DFT results

r2SCAN+rVV10 gives monoclinic Al2InBiSe6 (space group C2/c, #15) a hole mass 10° off the bc-plane normal of 0.52 m_e, a hole effective mass along the b axis of 0.99 m_e and a valence-band hole effective mass at an angle of 10° to c of 1.4 m_e.

r2SCAN predicts that monoclinic GaTbRb2Si4O12 (space group C2/c, #15) has a hole effective mass along the b axis of 5.5 m_e and a m_h* (∥ c) of 34 m_e.